Simulation summary

SrNb2O6 in P21/c, O vacancy, site 4e at 0.25 0.14 0.37 | DD-RSH-CAM (remark: further charges may be stable) | ε(+/2+) − Ev: 4.92 eV | Ec − ε(+/2+): 0.69 eV
MgGa2GeN4 in No. 121 | GW (G0W0@r2SCAN) | calculated direct band gap: 3.79 eV | quasiparticle residue at the top of the valence band: 0.78 | QP renormalization factor Z_CBM: 0.82 | calculated band gap with SOC: 3.79 eV | calculated spin-orbit-corrected direct band-gap energy: 3.79 eV
Li3Al2VO6 in No. 12 | r2SCAN+U shifted to the HSE06 gap | refractive index along c* at a wavelength of 589 nm: 1.75 | a-axis refractive index at 589 nm: 1.83 | n (E ∥ b, λ = 589 nm): 1.83
GdHBr2 in No. 194 | HSE06+D3(BJ) | average electron effective mass: 0.90 m₀
Ta2FePd in No. 123 | r2SCAN | plasma frequency ωp: 5.02 eV | Fermi-surface rms average of vF: 5.04 ×10⁵ m/s | product of electrical resistivity ρ and carrier mean free path λ: 10.4 ×10⁻¹⁶ Ω m² | plasma frequency along the direction where it is lowest: 4.07 eV | ωp,max: 5.43 eV | resistivity × MFP along the best axis: 8.87 ×10⁻¹⁶ Ω m²
Sr2OsO6 in No. 147 | PBEsol (remark: doubtful) | hole eff. mass (directional harmonic avg.): 1.863 m₀
CdHg4Se3Te2 in No. 44 | SOGGA | GH: 13.58 GPa | E_VRH: 37.27 GPa | isotropic Poisson ratio (VRH): 0.372 | longitudinal sound speed in the polycrystalline material: 2.961 km/s | vt (polycrystal): 1.335 km/s | ΘD (elastic): 143.2 K
monoclinic KPb2Br5 | r2SCAN+rVV10 | average electron effective mass: 1.30 m₀
SrPtSb in No. 187 | r2SCAN | calculated band gap: 0.0 eV
SrLaAsSe in No. 160 | r2SCAN+rVV10 (remark: without LO-TO splitting) | highest Γ-point phonon frequency: 171 cm⁻¹
SnS2 in No. 58, on the lattice of PbS2 | PBEsol | min. optical phonon freq. at Γ (imag. as negative): -109.4 cm⁻¹
Ag2InGaTe4 in No. 82, silicon substitutional on gallium, in the growth that favours it most | r2SCAN+rVV10 with HSE06 band edges | defect formation energy ΔHD,q (q = +1, EF = EV): 0.00 eV | defect formation energy ΔHD,q (q = 0, EF = EV): 1.13 eV | defect formation energy ΔHD,q (q = -1, EF = EV): 2.33 eV